BiNaTl (No. 12) was studied in r²SCAN+rVV10, where its cell volume (Z = 4) equals 355.6 Å³.
Within PET-OMat-S (machine-learned potential), AgCuMg (No. 74) is found to have a unit cell volume of 203.7 Å³ and a number of formula units Z of 4.
Within r²SCAN, cubic SnTe is found to have a unit cell volume of 258.4 Å³ and a number of atoms in the cell of 8.
Within HISS, rocksalt CV (No. 225) is found to have a conventional cell volume (8 atoms) of 68.24 Å³ and a volume per atom of 8.530 Å³.
Ca2HgPb (No. 225) was studied in HSE06, where its volume of the conventional unit cell equals 464.5 Å³ and its number of formula units Z equals 4.
Within HSE06+D3, zincblende ClCu (No. 216) is found to have a unit-cell volume of 153.3 Å³, a number of formula units Z of 4 and a volume per atom of 19.16 Å³.
HfZr5N8 (R-3m) was studied in PBEsol, where its unit-cell volume (hexagonal axes, 42 atoms) equals 559.5 Å³.
LaMn2Si2 (No. 139) was studied in r²SCAN, where its unit cell volume equals 184.9 Å³ and its number of formula units Z equals 2.
PtSiZr (No. 186) was studied in PET-MAD-S 1.6 (machine-learned potential), where its unit-cell volume (Z = 2) equals 102.3 Å³ and its volume per atom equals 17.05 Å³.
Na4Cd3In (P-4m2) was studied in r²SCAN, where its conventional cell volume (8 atoms) equals 191.4 Å³.
Within PET-OMat-S (machine-learned potential), HoRu2Si2 (No. 139) is found to have a conventional cell volume (10 atoms) of 166.0 Å³.
1T-Te2Zr (No. 164) was studied in BEEF-vdW, where its volume of the conventional unit cell equals 96.36 Å³ and its number of formula units Z equals 1.